First-principles data

At the r²SCAN level, La5Bi (Cmmm, orthorhombic) shows a ρλ product along the least favorable axis of 22.5 ×10⁻¹⁶ Ω m² and a transport spin polarization Pt of -12 %. At the r²SCAN level, VFe9Al2 (P4/mmm, tetragonal) shows a ρλ product along the least favorable axis of 25.8 ×10⁻¹⁶ Ω m² and a transport spin polarization Pt of 20 %. At the r²SCAN level, Mg3Au4Al2 (C2/m, monoclinic) shows a ρλ product along the least favorable axis of 14.6 ×10⁻¹⁶ Ω m². At the r²SCAN level, SrMgCu2Zn (Imm2, orthorhombic) shows a ρλ product along the least favorable axis of 14.0 ×10⁻¹⁶ Ω m². At the r²SCAN level, Ti4Pd3Pt (Pmmm) shows a ρλ product along the least favorable axis of 9.95 ×10⁻¹⁶ Ω m² and a transport spin polarization Pt of 1 %. At the r²SCAN level, WMn2B4 (Immm, orthorhombic) shows a ρλ product along the least favorable axis of 14.6 ×10⁻¹⁶ Ω m² and a transport spin polarization Pt of -16 %. At the r²SCAN level, Sr2TiPd4Sb3 (P-4m2) shows a ρλ product along the least favorable axis of 48.1 ×10⁻¹⁶ Ω m² and a transport spin polarization Pt of -29 %. At the r²SCAN level, TbAl3 (R-3m, rhombohedral) shows a ρλ product along the least favorable axis of 23.7 ×10⁻¹⁶ Ω m². According to r²SCAN, Sr2Au3Al (Fmmm, orthorhombic) has a ρλ product along the least favorable axis of 31.7 ×10⁻¹⁶ Ω m². According to r²SCAN, CoCu2Al8 (C2/m) has a ρλ product along the least favorable axis of 23.9 ×10⁻¹⁶ Ω m². At the r²SCAN level, Ta4W3 (R-3m) shows a ρλ product along the least favorable axis of 6.78 ×10⁻¹⁶ Ω m². According to r2SCAN+rVV10, CaLa2As2 (P4/mbm, tetragonal) has a ρλ product along the least favorable axis of 80.1 ×10⁻¹⁶ Ω m².